Simulation summary

We ran r2SCAN+U+rVV10 on FeMnLuO<sub>4</sub> (R3m, no. 160) and found that its maximum atomic magnetic moment μ<sub>max</sub> is 4.02 Bohr magnetons, its spontaneous magnetization is 0.00 T and its energy advantage of parallel spin alignment over the best alternative arrangement is -146 meV per magnetic atom.
We ran DFT-r2SCAN on ZrCoH3 (Cmcm) and found that its maximum atomic magnetic moment μ<sub>max</sub> is 1.17 Bohr magnetons, its spontaneous magnetization is 0.00 T, its absolute spin polarisation at the Fermi level is 0.0 % and its energy advantage of parallel spin alignment over the best alternative arrangement is -58 meV per magnetic atom.
We ran DFT-PBEsol on Al<sub>3</sub>Mn<sub>4</sub>Si<sub>5</sub> (P4mm, no. 99) (remark: the magnetic order is undecided) and found that its maximum atomic magnetic moment μ<sub>max</sub> is 0.37 Bohr magnetons, its spontaneous magnetization is 0.08 T, its absolute spin polarisation at the Fermi level is 74 % and its energy advantage of parallel spin alignment over the best alternative arrangement is 2 meV per magnetic atom.
We ran DFT-r2SCAN on Re<sub>2</sub>CaP<sub>2</sub> (I4/mmm, no. 139) (remark: the magnetic order is undecided) and found that its maximum atomic magnetic moment μ<sub>max</sub> is 0.14 Bohr magnetons, its spontaneous magnetization is 0.06 T, its absolute spin polarisation at the Fermi level is 23 % and its energy advantage of parallel spin alignment over the best alternative arrangement is 2.2 meV per magnetic atom.
When RbMn<sub>2</sub>O<sub>4</sub>H (P-1, no. 2) is calculated with r2SCAN+U+rVV10, the maximum atomic magnetic moment μ<sub>max</sub> is 3.33 Bohr magnetons, the spontaneous magnetization is 0.00 T and the energy advantage of parallel spin alignment over the best alternative arrangement is -34 meV per magnetic atom.
When Co<sub>2</sub>Cs<sub>2</sub>O<sub>5</sub> (R-3c, no. 167) is calculated with DFT-r2SCAN, the maximum atomic magnetic moment μ<sub>max</sub> is 2.64 Bohr magnetons, the spontaneous magnetization is 0.00 T and the energy advantage of parallel spin alignment over the best alternative arrangement is -577.2 meV per magnetic atom.
We ran DFT-r2SCAN on TcAgCl<sub>6</sub> (P-1, no. 2) and found that its maximum atomic magnetic moment μ<sub>max</sub> is 1.71 Bohr magnetons, its spontaneous magnetization is 0.12 T, its absolute spin polarisation at the Fermi level is 100 % and its energy advantage of parallel spin alignment over the best alternative arrangement is 10 meV per magnetic atom.
We ran r2SCAN+U on Mn<sub>5</sub>O<sub>8</sub>B<sub>2</sub> (C2, no. 5) and found that its maximum atomic magnetic moment μ<sub>max</sub> is 4.10 Bohr magnetons, its spontaneous magnetization is 0.00 T and its energy advantage of parallel spin alignment over the best alternative arrangement is -74 meV per magnetic atom.
When Rh<sub>4</sub>Fe<sub>2</sub>Mn<sub>2</sub>B (P4/mmm, no. 123) is calculated with DFT-r2SCAN, the maximum atomic magnetic moment μ<sub>max</sub> is 3.77 Bohr magnetons, the spontaneous magnetization is 1.59 T, the absolute spin polarisation at the Fermi level is 7 % and the energy advantage of parallel spin alignment over the best alternative arrangement is 29 meV per magnetic atom.
We ran DFT-r2SCAN on SnCrNaS<sub>4</sub> (Pm, no. 6) and found that its maximum atomic magnetic moment μ<sub>max</sub> is 2.77 Bohr magnetons, its spontaneous magnetization is 0.00 T and its energy advantage of parallel spin alignment over the best alternative arrangement is -20 meV per magnetic atom.
We ran r2SCAN+U on Sr2La2NiAlO8 (Cmmm) and found that its maximum atomic magnetic moment μ<sub>max</sub> is 0.93 Bohr magnetons, its spontaneous magnetization is 0.00 T and its energy advantage of parallel spin alignment over the best alternative arrangement is -0.9 meV per magnetic atom.
When SnCoAs<sub>2</sub>O<sub>6</sub> (I-42d, no. 122) is calculated with r2SCAN+U, the maximum atomic magnetic moment μ<sub>max</sub> is 2.55 Bohr magnetons, the spontaneous magnetization is 0.00 T and the energy advantage of parallel spin alignment over the best alternative arrangement is -5 meV per magnetic atom.
We ran DFT-r2SCAN on SnFeSe<sub>2</sub> (Pmmn, no. 59) and found that its maximum atomic magnetic moment μ<sub>max</sub> is 3.16 Bohr magnetons, its spontaneous magnetization is 0.00 T and its energy advantage of parallel spin alignment over the best alternative arrangement is -274 meV per magnetic atom.
We ran r2SCAN+rVV10 on cubic MnCaO<sub>3</sub> and found that its maximum atomic magnetic moment μ<sub>max</sub> is 2.34 Bohr magnetons, its spontaneous magnetization is 0.00 T and its energy advantage of parallel spin alignment over the best alternative arrangement is -122 meV per magnetic atom. Experimentally, MnCaO3 (perovskite, Pnma) has an ordered moment of 2.7 μB (for Mn, 97% of Mn as Mn4+).
We ran r2SCAN+rVV10 on CrMnTeSeI (Pnma, no. 62) and found that its maximum atomic magnetic moment μ<sub>max</sub> is 4.33 Bohr magnetons, its spontaneous magnetization is 0.72 T and its energy advantage of parallel spin alignment over the best alternative arrangement is 29.3 meV per magnetic atom.
When V<sub>5</sub>K<sub>2</sub>O<sub>10</sub> (C2/m, no. 12) is calculated with r2SCAN+U, the maximum atomic magnetic moment μ<sub>max</sub> is 1.44 Bohr magnetons, the spontaneous magnetization is 0.41 T and the energy advantage of parallel spin alignment over the best alternative arrangement is 3 meV per magnetic atom.
When K2HgCl6 (Fm-3m) is calculated with DFT-PBE, the maximum atomic magnetic moment μ<sub>max</sub> is 0.07 Bohr magnetons, the spontaneous magnetization is 0.02 T, the absolute spin polarisation at the Fermi level is 39 % and the energy advantage of parallel spin alignment over the best alternative arrangement is 4 meV per magnetic atom.
When BeIr<sub>2</sub>USi (P4/nmm, no. 129) is calculated with DFT-r2SCAN, the maximum atomic magnetic moment μ<sub>max</sub> is 2.17 Bohr magnetons, the spontaneous magnetization is 0.00 T, the absolute spin polarisation at the Fermi level is 0.0 % and the energy advantage of parallel spin alignment over the best alternative arrangement is -55 meV per magnetic atom.
When GaFe<sub>2</sub>Li (I4/mmm, no. 139) is calculated with DFT-r2SCAN, the maximum atomic magnetic moment μ<sub>max</sub> is 2.72 Bohr magnetons, the spontaneous magnetization is 1.18 T, the absolute spin polarisation at the Fermi level is 35 % and the energy advantage of parallel spin alignment over the best alternative arrangement is 14.6 meV per magnetic atom.
We ran DFT-r2SCAN on Ba3SrTi2Re2O12 (P63/mmc) and found that its maximum atomic magnetic moment μ<sub>max</sub> is 1.01 Bohr magnetons, its spontaneous magnetization is 0.00 T and its energy advantage of parallel spin alignment over the best alternative arrangement is -64 meV per magnetic atom.
When NaYCu2O4 (P4/mmm) is calculated with DFT-r2SCAN, the maximum atomic magnetic moment μ<sub>max</sub> is 0.48 Bohr magnetons, the spontaneous magnetization is 0.00 T and the energy advantage of parallel spin alignment over the best alternative arrangement is -42 meV per magnetic atom.
We ran DFT-r2SCAN on AgFeS<sub>2</sub>O<sub>8</sub> (C2/m, no. 12) and found that its maximum atomic magnetic moment μ<sub>max</sub> is 3.93 Bohr magnetons, its spontaneous magnetization is 0.00 T and its energy advantage of parallel spin alignment over the best alternative arrangement is -17 meV per magnetic atom.
We ran DFT-r2SCAN on AlFeReTi (F-43m, no. 216) and found that its maximum atomic magnetic moment μ<sub>max</sub> is 2.47 Bohr magnetons, its spontaneous magnetization is 0.00 T, its absolute spin polarisation at the Fermi level is 0.0 % and its energy advantage of parallel spin alignment over the best alternative arrangement is -7 meV per magnetic atom.
When ReTm (Pm-3m, no. 221) is calculated with DFT-r2SCAN (remark: 4f moments left out), the maximum atomic magnetic moment μ<sub>max</sub> is 1.01 Bohr magnetons, the spontaneous magnetization is 0.36 T, the absolute spin polarisation at the Fermi level is 45 % and the energy advantage of parallel spin alignment over the best alternative arrangement is 13.7 meV per magnetic atom.
When LuGd<sub>2</sub>O<sub>4</sub>I (Imm2, no. 44) is calculated with BEEF-vdW, the maximum atomic magnetic moment μ<sub>max</sub> is 6.78 Bohr magnetons, the spontaneous magnetization is 0.00 T and the energy advantage of parallel spin alignment over the best alternative arrangement is -4 meV per magnetic atom.
We ran DFT-PBE on Ba2CrOsO6 (Fm-3m) and found that its maximum atomic magnetic moment μ<sub>max</sub> is 2.06 Bohr magnetons and its spontaneous magnetization is 0.00 T.
We ran DFT-r2SCAN on MnLi<sub>3</sub>C (P3m1, no. 156) and found that its maximum atomic magnetic moment μ<sub>max</sub> is 2.09 Bohr magnetons, its spontaneous magnetization is 0.32 T, its absolute spin polarisation at the Fermi level is 32 % and its energy advantage of parallel spin alignment over the best alternative arrangement is 6.7 meV per magnetic atom.
We ran DFT-r2SCAN on Cu<sub>3</sub>KCs<sub>2</sub>F<sub>12</sub> (C2/m, no. 12) and found that its maximum atomic magnetic moment μ<sub>max</sub> is 1.16 Bohr magnetons, its spontaneous magnetization is 0.00 T and its energy advantage of parallel spin alignment over the best alternative arrangement is -109 meV per magnetic atom.
When CsEuCl3 (Pm-3m) is calculated with r2SCAN+rVV10, the maximum atomic magnetic moment μ<sub>max</sub> is 6.84 Bohr magnetons, the spontaneous magnetization is 0.47 T and the energy advantage of parallel spin alignment over the best alternative arrangement is 1 meV per magnetic atom.
When Ni<sub>4</sub>CuO<sub>8</sub> (C2/m, no. 12) is calculated with r2SCAN+U (remark: the magnetic order is undecided), the maximum atomic magnetic moment μ<sub>max</sub> is 1.58 Bohr magnetons, the spontaneous magnetization is 0.09 T and the absolute spin polarisation at the Fermi level is 100 %.
When WF<sub>3</sub> (Pm-3m, no. 221) is calculated with r2SCAN+U+rVV10, the maximum atomic magnetic moment μ<sub>max</sub> is 1.49 Bohr magnetons, the spontaneous magnetization is 0.00 T and the energy advantage of parallel spin alignment over the best alternative arrangement is -113.5 meV per magnetic atom.
We ran DFT-r2SCAN on MnHfAs<sub>2</sub> (P-3m1, no. 164) (remark: the magnetic order is undecided) and found that its maximum atomic magnetic moment μ<sub>max</sub> is 3.98 Bohr magnetons, its spontaneous magnetization is 0.65 T, its absolute spin polarisation at the Fermi level is 3 % and its energy advantage of parallel spin alignment over the best alternative arrangement is 2 meV per magnetic atom.